Crystal, Space group, Functional, Result
Sr2Rh4ZnSb3, No. 115, r²SCAN, interband ε2 (0.5 eV) 55; interband ε2 (0.75 eV) 36; interband ε2 (1 eV) 29; interband ε2 (1.25 eV) 23; interband ε2 (1.5 eV) 18; interband ε2 (2 eV) 16
Sr4PdIn3, No. 25, r²SCAN, interband ε2 (3 eV) 6.0; interband ε2 (5 eV) 3.9
Ba5Al5Bi, P-6m2, r²SCAN, interband ε2 (3 eV) 14; interband ε2 (5 eV) 3.9
MgZr6Zn23, No. 225, r²SCAN, interband ε2 (0.5 eV) 87; interband ε2 (0.75 eV) 45; interband ε2 (1 eV) 36; interband ε2 (1.25 eV) 30; interband ε2 (1.5 eV) 23; interband ε2 (2 eV) 21
La2PtP2, No. 194, r²SCAN, interband ε2 (0.5 eV) 11; interband ε2 (0.75 eV) 6.5; interband ε2 (1 eV) 7.1; interband ε2 (1.25 eV) 11; interband ε2 (1.5 eV) 13; interband ε2 (2 eV) 11
Sr3GaAlSn2, No. 44, r²SCAN, interband ε2 (0.5 eV) 2.8; interband ε2 (0.75 eV) 4.0; interband ε2 (1 eV) 10; interband ε2 (1.25 eV) 10; interband ε2 (1.5 eV) 11; interband ε2 (2 eV) 15
PdPt5Ga2, No. 55, r²SCAN, interband ε2 (0.5 eV) 23; interband ε2 (0.75 eV) 26; interband ε2 (1 eV) 28; interband ε2 (1.25 eV) 25; interband ε2 (1.5 eV) 28; interband ε2 (2 eV) 41
Rh4Sn3P, No. 6, r²SCAN, interband ε2 (3 eV) 14; interband ε2 (5 eV) 10
Cu3Au8Al2, No. 65, r²SCAN, interband ε2 (3 eV) 6.6; interband ε2 (5 eV) 4.0
Mg3WPd12, P4/mmm, r²SCAN, interband ε2 (3 eV) 17; interband ε2 (5 eV) 5.3
Sc2AuSi2, No. 12, r²SCAN, interband ε2 (3 eV) 13; interband ε2 (5 eV) 11
LaCu4P3, No. 123, r²SCAN, interband ε2 (3 eV) 9.2; interband ε2 (5 eV) 9.6
NbFeIrAl, No. 216, r²SCAN, interband ε2 (0.5 eV) 54; interband ε2 (0.75 eV) 30; interband ε2 (1 eV) 25; interband ε2 (1.25 eV) 26; interband ε2 (1.5 eV) 22; interband ε2 (2 eV) 22
YGeBi, No. 63, r²SCAN+rVV10, interband ε2 (3 eV) 16; interband ε2 (5 eV) 7.7
ZrInSb, No. 129, r²SCAN+rVV10, interband ε2 (0.5 eV) 22; interband ε2 (0.75 eV) 27; interband ε2 (1 eV) 30; interband ε2 (1.25 eV) 26; interband ε2 (1.5 eV) 34; interband ε2 (2 eV) 35
RuPdAs, No. 216, r²SCAN, interband ε2 (3 eV) 10; interband ε2 (5 eV) 8.3
Mg2InGa3, C2/c, r²SCAN, interband ε2 (3 eV) 6.6; interband ε2 (5 eV) 1.5
Sc4Ir3Al16, No. 123, r²SCAN, interband ε2 (3 eV) 16; interband ε2 (5 eV) 9.9
NbFeIrPt, No. 119, r²SCAN, interband ε2 (0.5 eV) 30; interband ε2 (0.75 eV) 28; interband ε2 (1 eV) 19; interband ε2 (1.25 eV) 19; interband ε2 (1.5 eV) 27; interband ε2 (2 eV) 31
Sr2Au3As, Fmmm, r²SCAN, interband ε2 (3 eV) 7.7; interband ε2 (5 eV) 5.1
TeSe, No. 225, r²SCAN+rVV10, interband ε2 (0.5 eV) 93; interband ε2 (0.75 eV) 25; interband ε2 (1 eV) 9.1; interband ε2 (1.25 eV) 4.5; interband ε2 (1.5 eV) 2.6; interband ε2 (2 eV) 1.1
LaNiCuZn2, No. 44, r²SCAN, interband ε2 (3 eV) 9.1; interband ε2 (5 eV) 4.4
Ca2Rh4InSb3, P-4m2, r²SCAN, interband ε2 (3 eV) 7.0; interband ε2 (5 eV) 6.2
SrAgGe2, No. 11, r²SCAN, interband ε2 (3 eV) 17; interband ε2 (5 eV) 7.1